Calculated properties

According to PET-MAD-S 1.6 (machine-learned potential), Ag<sub>2</sub>BeGeTe<sub>4</sub> (Ama2) has a volume of the conventional unit cell (32 atoms) of 931.8 Å³ and a volume per atom of 29.12 Å³.
According to r2SCAN meta-GGA, orthorhombic VOsBe (Pnma) has a conventional cell volume (12 atoms) of 142.0 Å³.
At the r2SCAN+rVV10 level, monoclinic Na$_2$PuSnCl$_8$ (P2/m) shows a volume of the unit cell of 329.0 Å³, a number of atoms in the cell of 12 and a volume per atom of 27.42 Å³.
At the DFT (PBEsol) level, monoclinic SnGeC$_3$ (Cm) shows a volume of the conventional unit cell of 241.1 Å³ and a number of formula units Z of 4.
At the r2SCAN meta-GGA level, orthorhombic NiTa$_2$O$_6$ (nickel tantalate) (Cmmm) (remark: not the ground state) shows a volume of the unit cell (Z = 4) of 408.8 Å³.
According to r2SCAN meta-GGA, stillwellite PrSiBO$_5$ has a volume of the conventional unit cell of 271.9 Å³ and a number of formula units Z of 3.
According to CHGNet 0.3.0 (machine-learned potential), orthorhombic NiVAs$_2$ (Pmn2$_1$) (remark: doubtful: it relaxed to a cell whose proportions differ from the given one's by over 8%) has a unit-cell volume of 120.1 Å³, a number of atoms in the cell of 8 and a volume per atom of 15.02 Å³.
According to r2SCAN meta-GGA, monoclinic Ti$_2$Ta$_4$C$_5$ (C2/m) has a volume of the unit cell of 257.4 Å³ and a number of atoms in the cell of 22.
According to r2SCAN meta-GGA, W4Cr (I4/mmm) has a unit cell volume of 150.7 Å³ and a number of atoms in the cell of 10.
At the TPSS level, B2 rubidium iodide shows a volume of the unit cell (Z = 1) of 90.71 Å³ and a volume per atom of 45.35 Å³.
According to DFT (PBEsol), monoclinic MnPt$_2$ (C2/m) has a unit cell volume (Z = 4) of 171.9 Å³.
According to PET-MAD-S 1.6 (machine-learned potential), rhombohedral Na$_4$ZnAs$_2$ (R$\bar{3}$m) has a unit cell volume (hexagonal axes, Z = 3) of 554.2 Å³ and a volume per atom of 26.39 Å³.